DFT results

WTi2SiC4 in P3m1 was studied in PET-OMat-S (machine-learned potential), where its unit cell volume equals 100.3 Å³ and its number of formula units Z equals 1.

Within SevenNet-0 (machine-learned potential), Mg2AgCuAs2 (magnesium silver copper arsenide) in P-4m2 is found to have a unit cell volume of 108.8 Å³ and a number of formula units Z of 1.

Ti4Al2CN in P-3m1 was studied in MACE-MPA-0 (machine-learned potential), where its unit cell volume (Z = 1) equals 108.2 Å³.

hcp Ag in P63/mmc was studied in PET-MAD-S 1.6 (machine-learned potential), where its unit cell volume (2 atoms) equals 34.94 Å³.

Ge7C in Cm was studied in r²SCAN, where its unit cell volume (16 atoms) equals 316.9 Å³.

Within r²SCAN, Au2Zn in C2/m is found to have a unit cell volume of 97.57 Å³ and a number of atoms in the cell of 6.

Within r²SCAN, YNiF5 (yttrium nickel fluoride) in C2/c (remark: not the ground state) is found to have a unit cell volume (28 atoms) of 398.0 Å³.

Within PBEsol, NaCeZr2N4 (sodium cerium zirconium nitride) in R-3m is found to have a unit cell volume (hexagonal axes, Z = 3) of 321.8 Å³.

HfTiSiGeO8 in Imm2 was studied in BEEF-vdW, where its unit cell volume equals 249.1 Å³ and its number of formula units Z equals 2.

Within PBEsol, Ti3SnO8 in Immm is found to have a unit cell volume of 259.3 Å³ and a number of formula units Z of 2.

Within LDA, CsKMgSe2 (cesium potassium magnesium selenide) in I-4m2 is found to have a unit cell volume (10 atoms) of 319.0 Å³ and a volume per atom of 31.90 Å³.

Li2YInSeS3 in Pm was studied in vdW-DF-cx, where its unit cell volume equals 160.7 Å³ and its number of formula units Z equals 1.

Mn5Fe3 in I4/mmm was studied in MEAM (force field), where its unit cell volume equals 194.9 Å³ and its number of formula units Z equals 2.

Rb2Se3 (rubidium selenide) in Cmc21 was studied in PBE, where its unit cell volume equals 714.8 Å³, its number of formula units Z equals 4 and its volume per atom equals 35.74 Å³.

GaSiCN in P3m1 was studied in PBEsol, where its unit cell volume equals 43.06 Å³ and its number of formula units Z equals 1.

Within r²SCAN, C15 CaNi2 in Fd-3m is found to have a unit cell volume (Z = 8) of 361.0 Å³.

Ti2CoSi2 (titanium cobalt silicide) in P4/mbm was studied in r²SCAN, where its unit cell volume equals 135.9 Å³, its number of atoms in the cell equals 10 and its volume per atom equals 13.59 Å³.

K2MnF5 in C2/c was studied in r²SCAN+U, where its unit cell volume (32 atoms) equals 518.7 Å³ and its volume per atom equals 16.21 Å³.

beryllium selenide (BeSe) in P63/mmc was studied in r²SCAN, where its unit cell volume (Z = 2) equals 59.35 Å³ and its volume per atom equals 14.84 Å³.

Ga3As2Sb in P31m was studied in r²SCAN, where its unit cell volume (12 atoms) equals 296.3 Å³.

Within HSE06, HfAsSe in Immm is found to have a unit cell volume (Z = 4) of 240.6 Å³.

SnSi7 (tin silicide) in P-43m was studied in r²SCAN, where its unit cell volume equals 173.9 Å³ and its number of atoms in the cell equals 8.

intermetallic YIrAl in P-62m was studied in PBEsol, where its unit cell volume (9 atoms) equals 168.2 Å³ and its volume per atom equals 18.69 Å³.

Within r²SCAN+rVV10, Li4CoO2F3 in R-3m is found to have a unit cell volume (hexagonal axes, Z = 3) of 235.2 Å³ and a volume per atom of 7.840 Å³.